Calculated properties

formula & space group & method & result \\
\hline
NaBa6 & P-1 & r2SCAN & magnetisation μ$_{0M}$ 0.019 T; spin polarisation at the Fermi level 19 % \\
AuCo$_3$Zr$_8$ & C222 & r2SCAN & magnetisation μ$_{0M}$ 0.051 T; spin polarisation at the Fermi level -6 % \\
FeCr$_3$P$_6$O$_{24}$ & P1 & r²SCAN+U & magnetisation μ$_{0M}$ 0.22 T; spin polarisation at the Fermi level 100 % \\
C12H11Cl2MnN5O & Cc & r²SCAN+rVV10 & magnetisation μ$_{0M}$ 0.17 T \\
VCrO$_2$Cl$_2$ & Pmm2 & r²SCAN+U+rVV10 & magnetisation μ$_{0M}$ 0.36 T \\
Y$_5$Ge$_2$O$_{12}$ & C2/m & r2SCAN & magnetisation μ$_{0M}$ 0.048 T; spin polarisation at the Fermi level -99 % \\
NiSrBaF$_6$ & P$\bar{3}$1c & r²SCAN+U & magnetisation μ$_{0M}$ 0.15 T \\
C$_{10}$H$_8$N$_4$O$_{14}$SYb$_2$ & C2/c & r²SCAN+rVV10 & magnetisation μ$_{0M}$ 0.056 T \\
Na3Cd2ZrO6 & C2/m & r2SCAN & magnetisation μ$_{0M}$ 0.076 T; spin polarisation at the Fermi level -100 % \\
Bi2NiTcO6 & P21/c & r²SCAN+U & magnetisation μ$_{0M}$ 0.095 T \\
ZrNi$_2$Ge & P6$_3$/mmc & r2SCAN & magnetisation μ$_{0M}$ 0.055 T; spin polarisation at the Fermi level 34 % \\
PuMg$_2$Cs$_3$Br$_9$ & P$\bar{3}$m1 & r²SCAN+rVV10 & magnetisation μ$_{0M}$ 0.14 T; spin polarisation at the Fermi level 90 % \\